First-principles data

HSE06 hybrid DFT predicts that trigonal RbCaInBr₆ (P-31c) has a calculated energy gap of 4.12 eV.
DFT-LDA predicts that tetragonal Hg₂SnGeAs₂P₂ (P-4) (m/n superlattice, m = 2, n = 2) has a calculated energy gap of 0.00 eV.
HLE17 gives 2H-ScCuO₂ (+0.75% [0001] uniaxial strain) a calculated energy gap of 3.02 eV. Experimentally, unstrained ScCuO2 (phase not stated) has an optical gap of 3.3 eV.
sX-LDA gives triclinic ZnCd₄S₄Se (P1) (-1.5% [010] uniaxial strain) a calculated energy gap of 1.72 eV.
HSE06 hybrid DFT gives cubic Sr₆Si₂NBr (Fm-3m) a calculated energy gap of 0.47 eV.
HSE06 hybrid DFT predicts that a (10-10)-oriented film of RhPdAs (approximately 11 Å thick, indexed in the ordered unit cell, with Ni on the outermost Pd sites) has a calculated energy gap of 0.00 eV.
HSE06 hybrid DFT predicts that orthorhombic Ca₅Ga₆O₁₄ (Cmc2₁) has a calculated energy gap of 4.91 eV.
r2SCAN0 predicts that hexagonal NaAlPH (P6₃mc) has a calculated energy gap of 4.08 eV.
HSE06 hybrid DFT predicts that a (11-20)-oriented film of BaAuSn (~12 Å thick) has a calculated energy gap of 0.00 eV.
HSE06 hybrid DFT predicts that tetragonal NaLuMo₂O₈ (I-4) has a calculated energy gap of 4.51 eV.
r2SCAN meta-GGA predicts that Bi(TeO3)F (Pca21) has a calculated energy gap of 3.78 eV.
r2SCAN+rVV10 gives orthorhombic La₄SnBiO (Cmcm) a calculated energy gap of 0.00 eV.